First-principles data

[r2SCAN] RuIr₃ (space group P6̄m2, no. 187), Cu replacing Ir (next to 12 Ir), 1-in-27 replacement: density of states N(E) averaged over approximately EF ± 0.4 eV = 0.993 states/eV per atom